Simulation summary

BEEF-vdW gives Ta3PtN [No. 221] a softest optical mode frequency at q = 0 (negative if unstable) of 86.84 cm⁻¹. GGA-PBEsol gives Zn2Ge2P3Bi [No. 5] a softest optical mode frequency at q = 0 (negative if unstable) of 61.10 cm⁻¹. GGA-PBEsol gives Al2TeSe4 [I4/m] (-1% biaxial strain in the (001) plane) a softest optical mode frequency at q = 0 (negative if unstable) of 93.79 cm⁻¹, a Tr(κ_L)/3 at 300 K of 4.336 W/(m·K), a phonon thermal conductivity perpendicular to the c-axis at 300 K of 3.731 W/(m·K), a c-axis κ_lat at 300 K of 5.546 W/(m·K) and a direction-averaged lattice contribution to the thermal conductivity at 300 K with every element isotopically pure of 4.455 W/(m·K). GGA-PBEsol predicts that ScRuCo2C [No. 123] (-2% isotropic strain within the (001) plane) has a softest optical mode frequency at q = 0 (negative if unstable) of 126.9 cm⁻¹. GGA-PBEsol predicts that Sr2AgO2Br [R-3m] has a softest optical mode frequency at q = 0 (negative if unstable) of 53.99 cm⁻¹, a direction-averaged optical dielectric constant of 3.979, a direction-averaged n(0) of 1.995 and an optical anisotropy Δn (n_e − n_o) of -0.029. HISS predicts that Ti3CO8 [No. 1] has a softest optical mode frequency at q = 0 (negative if unstable) of 40.16 cm⁻¹. PET-OMAD-S (machine-learned potential) gives Sr8CuN4 [R-3m] a softest optical mode frequency at q = 0 (negative if unstable) of 61.25 cm⁻¹. vdW-DF3-opt2 gives AgHTe [No. 11] (with the lattice vectors of NaHTe) a softest optical mode frequency at q = 0 (negative if unstable) of 45.86 cm⁻¹. LDA predicts that PtCl2Br2 [No. 10] has a softest optical mode frequency at q = 0 (negative if unstable) of 84.62 cm⁻¹. HSE gives Ta2Li [P21/m] a softest optical mode frequency at q = 0 (negative if unstable) of 56.40 cm⁻¹. PET-MAD-S 1.6 (machine-learned potential) predicts that Be4CdZn3S8 [No. 156] has a softest optical mode frequency at q = 0 (negative if unstable) of 34.17 cm⁻¹, a Tr(κ_L)/3 at 300 K of 13.63 W/(m·K), a phonon thermal conductivity perpendicular to the c-axis at 300 K of 16.67 W/(m·K), a c-axis κ_lat at 300 K of 7.549 W/(m·K) and a direction-averaged lattice contribution to the thermal conductivity at 300 K with every element isotopically pure of 14.38 W/(m·K). LDA gives ZnHgS2 [P3m1] a softest optical mode frequency at q = 0 (negative if unstable) of 20.64 cm⁻¹. GGA-PBEsol gives Al2PAs [No. 31] a softest optical mode frequency at q = 0 (negative if unstable) of 86.71 cm⁻¹. MACE-MPA-0 (machine-learned potential) predicts that MnRu2Zn [No. 225] (remark: not the ground state) has a softest optical mode frequency at q = 0 (negative if unstable) of 163.5 cm⁻¹. rVV10 predicts that C6H16Al2Cl4N2 [No. 2] (at a pressure of 0.5 GPa) has a softest optical mode frequency at q = 0 (negative if unstable) of 52.23 cm⁻¹. LDA gives PbZnSSe [No. 186] (at a pressure of 3 GPa) a softest optical mode frequency at q = 0 (negative if unstable) of 21.01 cm⁻¹.